DFT results

1. alpha-Fe: MACE-MPA-0 (machine-learned potential) unit cell volume (2 atoms) 23.80 Å³